Computed values

Pt2AuPb4 in R-3m, No. 166
functional: DFT (r2SCAN)
G-modulus: 22 GPa
elastic modulus (E): 61 GPa

Sc3Zn2Al in P-3m1, No. 164
functional: DFT-PBEsol
E_f: -0.41 eV/atom

GaN, vanadium dopant on a Ga site, 1 in 24
functional: DFT-PBEsol
substitution energy: 0.72 eV

ScAlO3 perovskite in Pnma, Sc 2p core level, reference: scandium, in space group 194
functional: DFT (r2SCAN)
BE relative to the VBM: 398.78 eV
XPS chemical shift: 0.48 eV
initial-state shift: -2.06 eV
core-level shift due to final-state effects: 2.54 eV

BaNi2F6 in P-31m, No. 162
functional: r²SCAN+U
E_f: -2.93 eV/atom

ScZrPt2Zn2 in P-3m1, No. 164
functional: DFT (r2SCAN)
EFG tensor eigenvalue Vzz for Sc: 0.30 ×10²¹ V/m²
EFG asymmetry (Sc): 0.00
magnitude of the Sc quadrupole coupling constant: 1.59 MHz
Sc NQR frequency ν_NQR (highest line): 0.340 MHz
EFG tensor eigenvalue Vzz for Zr: 1.90 ×10²¹ V/m²
EFG asymmetry (Zr): 0.00

CAs2O5 in P1
functional: r²SCAN+rVV10
elastic modulus c45: 12.2 GPa
elastic modulus c46: 9.6 GPa
elastic modulus c56: 3.7 GPa

C3H8NaO6P in P21/c
functional: r²SCAN+rVV10
electron density-of-states effective mass: 6.6 m0
effective density of states at the conduction band edge at 300 K: 4.2e+20 cm^-3
energy separation between the two lowest conduction bands: 0.00 eV
hole mass: 5.2 m0
mh* (DOS): 4.5 m0
VB effective density of states at 300 K: 2.4e+20 cm^-3

Cs2AgAlAs2 in Ibam
functional: r²SCAN+rVV10
EFG tensor eigenvalue Vzz for Cs: 1.42 ×10²¹ V/m²
EFG asymmetry (Cs): 0.42
magnitude of the Cs quadrupole coupling constant: 0.118 MHz
Cs NQR frequency ν_NQR (highest line): 0.025 MHz
EFG tensor eigenvalue Vzz for Ag: 5.42 ×10²¹ V/m²
EFG asymmetry (Ag): 0.13

orthorhombic Nb3B4 (001)/tetragonal Mo3B2 (100) interface
functional: r²SCAN+rVV10
work of separation W_sep: 5.82 J m-2
minimum atom–atom distance between film and substrate: 2.48 angstrom
ΔΦ (Nb3B4 relative to Mo3B2): 0.73 eV

Zr3SnO in Cmcm, No. 63
functional: DFT (r2SCAN)
volume: 18.2 Å³/atom

CoFeO(BO3) warwickite
functional: r²SCAN+U
bulk/shear modulus ratio: 2.51
P-wave velocity VP: 7.44 km s⁻¹
transverse speed of sound: 3.80 km s⁻¹
Debye sound velocity vD: 4.25 km s⁻¹
Debye temperature TD: 593 K
minimum phonon thermal conductivity: 1.8 W/(m·K)

Nb11Fe in Immm
functional: DFT-PBEsol
volume: 16.8 Å³/atom

NiMnPdS4 in Imma
functional: r²SCAN + spin-orbit coupling
palladium orbital moment m_orb for S ∥ a: -0.001 Bohr magnetons

Cd6Se4TeS in Cm
functional: PET-OMat-S (machine-learned potential)
lowest Γ-point phonon frequency excluding acoustic modes (imaginary reported as negative): 28.02 cm^-1

Mn2Co5RhAl8 in I4/mmm, No. 139
functional: MACE-MPA-0 (machine-learned potential)
K0: 151 GPa

Co21Ge2B6 in Fm-3m, No. 225
functional: DFT (r2SCAN)
G-modulus: 88.1 GPa
elastic modulus (E): 236 GPa
Poisson ratio: 0.34
density: 8.59 g/cc
bulk modulus (K): 239 GPa
universal anisotropy index A^U: 0.41

Cr2S2ICl in Pmm2
functional: r²SCAN+rVV10
E_f: -1.07 eV/atom

Ce2Ir3Cu in R-3m, No. 166
functional: DFT (r2SCAN)
ρ × λ (worst axis): 19.0 ×10⁻¹⁶ Ω m²

GaF3 in Cmcm
functional: DFT (r2SCAN)
hull distance: 10 meV per atom
E_coh: 4.26 eV/atom
density: 3.90 g/cc
experiment: GaF3 (R-3c): cohesive energy = 4.35 eV per atom (heats of formation), density = 4.47 g/cm³ (298 K)

orthorhombic IrSi (010)/orthorhombic BaZnF4 (010) interface
functional: r²SCAN+rVV10
remark: this method failed a lab check: work of separation
work of separation W_sep: 0.58 J m-2

Fe2H2Br7 in P1, No. 1
functional: hybrid DFT (HSE06)
calculated VBM–CBM gap: 2.40 eV

MgHgSn2As4 in I-4, No. 82, vacancy on the Mg sublattice
functional: r²SCAN+rVV10 with HSE06 band edges
remark: further charges may be stable
unpaired electron count at charge +1: 1
unpaired electron count at charge 0: 0.00
unpaired electron count at charge -2: 0.00

Ti3Rh in Cmcm, No. 63
functional: DFT-PBEsol
remark: without LO-TO splitting
highest optical phonon frequency at Γ: 309 cm^-1